Calculated properties

r²SCAN+rVV10 run on AuGaTe2 (I-42d) finished: E_above_hull = 36 meV atom⁻¹, atomisation energy per atom = 3.19 eV/atom, DOS at the Fermi level = 0.002 per eV per atom, unrenormalized Sommerfeld coefficient γ0 = 0.016 mJ/(mol K²), mass density = 7.32 g/cm^3, formation enthalpy with spin-orbit coupling = -0.211 eV/atom
r²SCAN+U run on CuFeO(PO₄) (Pnma) finished: molar heat capacity at constant volume at 50 K = 17.6 J/(mol K), molar heat capacity at constant volume at 100 K = 54.4 J/(mol K), molar heat capacity at constant volume at 200 K = 107.2 J/(mol K), molar heat capacity at constant volume at 298 K = 137.6 J/(mol K), molar heat capacity at constant volume at 600 K = 176.8 J/(mol K), molar heat capacity at constant volume at 1000 K = 190.4 J/(mol K)
r2SCAN run on La₃ThPa₂N₆ (C2/m) finished: E_above_hull = 0.0 meV atom⁻¹, atomisation energy per atom = 6.68 eV/atom, DOS at the Fermi level = 0.36 per eV per atom, unrenormalized Sommerfeld coefficient γ0 = 10.2 mJ/(mol K²), mass density = 9.70 g/cm^3, formation enthalpy with spin-orbit coupling = -1.755 eV/atom
PBEsol+DMFT run on MgNi (R3̄m) finished: γ = 5.310 mJ/(mol K²)
r2SCAN run on La₂IrPt₃As₄ (P4̄m2) finished: E_above_hull = 135 meV atom⁻¹, atomisation energy per atom = 5.30 eV/atom, DOS at the Fermi level = 0.31 per eV per atom, unrenormalized Sommerfeld coefficient γ0 = 7.2 mJ/(mol K²), mass density = 11.51 g/cm^3, formation enthalpy with spin-orbit coupling = -0.935 eV/atom
r²SCAN+rVV10 run on amorphous Al34Ti13Te53 oxide (remark: a learned potential made the glass) finished: vibrational entropy S_vib at 300 K = 2.38 k_B per atom, ZPE = 72.6 meV atom⁻¹
r2SCAN run on ZrRuAl₂ (F4̄3m) finished: lowest optical phonon frequency at Γ (imaginary shown as negative) = 165.8 cm⁻¹, orientation-averaged linear thermal expansion coefficient αL(300 K) = 9.489 ppm/K, Grüneisen parameter at 300 K = 1.945, Cp(300 K) = 91.08 J/(mol K), S at 298.15 K = 107.92 J/(mol K)
r2SCAN run on Y6RhSe3S2 (C2/m) finished: E_above_hull = 9 meV atom⁻¹, atomisation energy per atom = 5.55 eV/atom, DOS at the Fermi level = 0.40 per eV per atom, unrenormalized Sommerfeld coefficient γ0 = 11.3 mJ/(mol K²), mass density = 5.60 g/cm^3
r²SCAN+rVV10, quasi-harmonic to first order, at constant pressure, with the electrons' part, if any run on ZnGaAsS (R3m) finished: constant-pressure heat capacity Cp at 300 K computed with the r2SCAN functional = 92.0 J/(mol K)
r²SCAN, harmonic, at constant volume run on Ta2Si (I4/mcm), element: Ta finished: harmonic heat capacity CV at 298 K (r2SCAN) = 66.6 J/(mol K)
r2SCAN run on La₂Ru₂B₂C (C2/m) finished: E_above_hull = 52 meV atom⁻¹, atomisation energy per atom = 6.24 eV/atom, DOS at the Fermi level = 0.45 per eV per atom, unrenormalized Sommerfeld coefficient γ0 = 7.49 mJ/(mol K²), mass density = 7.21 g/cm^3
PBEsol+DMFT run on Ba₂Mo₂NO₅ (P4/mmm) finished: γ = 9.61 mJ/(mol K²)
r2SCAN run on Zr₂CrSi₂ (P4/mbm) finished: E_above_hull = 95 meV atom⁻¹, atomisation energy per atom = 5.53 eV/atom, DOS at the Fermi level = 0.71 per eV per atom, unrenormalized Sommerfeld coefficient γ0 = 8.40 mJ/(mol K²), mass density = 5.63 g/cm^3
r2SCAN run on Ba₈PdPt₂In (P2/m) finished: E_above_hull = 64 meV atom⁻¹, atomisation energy per atom = 3.37 eV/atom, DOS at the Fermi level = 0.51 per eV per atom, unrenormalized Sommerfeld coefficient γ0 = 14.4 mJ/(mol K²), mass density = 4.96 g/cm^3, formation enthalpy with spin-orbit coupling = -0.499 eV/atom
r2SCAN run on A15 Mo3Al (Pm-3n) finished: orientation-averaged linear thermal expansion coefficient αL(300 K) = 5.816 ppm/K, Grüneisen parameter at 300 K = 1.677, Cp(300 K) = 91.24 J/(mol K), S at 298.15 K = 100.60 J/(mol K); vs measured: linear thermal expansion coefficient = 7.7 10⁻⁶/K
PBEsol+DMFT run on TaRhCoZn (F4̄3m), biaxially strained by +3.6% in the (110) plane finished: γ = 10.840 mJ/(mol K²)
PBEsol+DMFT run on Sc₄RhAg₃ (P4/mmm) finished: γ = 14.688 mJ/(mol K²)
r2SCAN run on CaLa₂Ag₉ (R3̄m) finished: E_above_hull = 75 meV atom⁻¹, atomisation energy per atom = 3.17 eV/atom, DOS at the Fermi level = 0.63 per eV per atom, unrenormalized Sommerfeld coefficient γ0 = 17.8 mJ/(mol K²), mass density = 8.16 g/cm^3
r2SCAN run on wurtzite MgO (P6₃mc) finished: molar heat capacity at constant volume at 50 K = 2.4 J/(mol K), molar heat capacity at constant volume at 100 K = 10.0 J/(mol K), molar heat capacity at constant volume at 200 K = 26.2 J/(mol K), molar heat capacity at constant volume at 298 K = 36.0 J/(mol K), molar heat capacity at constant volume at 600 K = 45.6 J/(mol K), molar heat capacity at constant volume at 1000 K = 48.2 J/(mol K); vs measured: MgO (periclase, Fm-3m): heat capacity = 8.94 cal/(mol K) (298 K)
r2SCAN run on WMo₅Al₂ (P4̄m2) finished: E_above_hull = 5 meV atom⁻¹, atomisation energy per atom = 5.64 eV/atom, DOS at the Fermi level = 0.44 per eV per atom, unrenormalized Sommerfeld coefficient γ0 = 8.32 mJ/(mol K²), mass density = 9.82 g/cm^3, formation enthalpy with spin-orbit coupling = -0.222 eV/atom
r2SCAN run on NiGa3 (Pnma) finished: E_above_hull = 70 meV atom⁻¹, atomisation energy per atom = 3.50 eV/atom, DOS at the Fermi level = 0.28 per eV per atom, unrenormalized Sommerfeld coefficient γ0 = 2.64 mJ/(mol K²), mass density = 7.59 g/cm^3
r²SCAN+rVV10 run on Bi₂Se₃ (P3̄m1) finished: molar heat capacity at constant volume at 50 K = 65.5 J/(mol K), molar heat capacity at constant volume at 100 K = 102.5 J/(mol K), molar heat capacity at constant volume at 200 K = 118.5 J/(mol K), molar heat capacity at constant volume at 298 K = 122.0 J/(mol K), molar heat capacity at constant volume at 600 K = 124.0 J/(mol K), molar heat capacity at constant volume at 1000 K = 124.5 J/(mol K); vs measured: Bi2Se3 (R-3m): heat capacity = 124.3 J/(mol K) (298 K)
self-consistent phonons (a learned potential corrected by r²SCAN, on DFT's structure as the potential relaxed it when warm) run on Ba(BF4)F (Pmn21), temperature: 300 finished: S_vib (300 K, SCPH, r2SCAN-corrected MLIP) = 170.8 J/(mol K), SCPH stabilisation temperature with a machine-learned force field corrected to the r2SCAN level = 0.0 K, SCPH anharmonicity σ at T = 300 K excluding zero-point fluctuations (interatomic potential corrected to the r2SCAN level) = 0.30
r2SCAN run on ZnInAl (Pm) finished: E_above_hull = 74 meV atom⁻¹, atomisation energy per atom = 2.42 eV/atom, DOS at the Fermi level = 0.30 per eV per atom, unrenormalized Sommerfeld coefficient γ0 = 2.10 mJ/(mol K²), mass density = 5.68 g/cm^3
PBEsol+DMFT run on CaCo₂Ge₂ (I4/mmm) finished: γ = 6.090 mJ/(mol K²)
r2SCAN run on La₂CuIn₇ (P4mm) finished: E_above_hull = 55 meV atom⁻¹, atomisation energy per atom = 3.29 eV/atom, DOS at the Fermi level = 0.30 per eV per atom, unrenormalized Sommerfeld coefficient γ0 = 7.1 mJ/(mol K²), mass density = 7.37 g/cm^3
r2SCAN run on Cu₅ZnGaAl₂ (Cmc2₁) finished: E_above_hull = 111 meV atom⁻¹, atomisation energy per atom = 3.52 eV/atom, DOS at the Fermi level = 0.28 per eV per atom, unrenormalized Sommerfeld coefficient γ0 = 5.94 mJ/(mol K²), mass density = 6.94 g/cm^3
r²SCAN+rVV10 run on K2IrCl6 (Fm-3m) finished: E_above_hull = 0.0 meV atom⁻¹, atomisation energy per atom = 3.41 eV/atom, DOS at the Fermi level = 0.56 per eV per atom, unrenormalized Sommerfeld coefficient γ0 = 11.88 mJ/(mol K²), mass density = 3.63 g/cm^3, formation enthalpy with spin-orbit coupling = -1.504 eV/atom; vs measured: formation enthalpy = -1197 kJ/mol, or -1.378 eV/atom (single crystal, 298 K)
PBEsol+DMFT run on Ta₃NbC₂N₂ (Pmm2) finished: γ = 9.712 mJ/(mol K²)
PBEsol+DMFT at 600 K with a fixed double counting run on ZrTiAs₂ (P6₃mc) finished: DMFT magnetic-ion character of the band-edge states (lesser of the two edge values, 0 if there is no gap or a broad band defines it) = 0.00 %, electronic heat capacity coefficient by DMFT = 4.4 mJ/(mol K²)
r2SCAN run on CaLaAuSi₃ (Fmmm) finished: E_above_hull = 41 meV atom⁻¹, atomisation energy per atom = 4.67 eV/atom, DOS at the Fermi level = 0.44 per eV per atom, unrenormalized Sommerfeld coefficient γ0 = 6.24 mJ/(mol K²), mass density = 5.78 g/cm^3, formation enthalpy with spin-orbit coupling = -0.776 eV/atom
PET-MAD, harmonic, on a structure that the potential relaxed and DFT didn't run on HfSi₃ (Pmma) finished: MLIP ratio of the top to the bottom of the first phonon gap (1 if gapless) = 1.02, MLIP zero-point energy E_ZPE = 48.3 meV atom⁻¹, S_vib (298 K, MLIP) = 98.4 J/(mol K)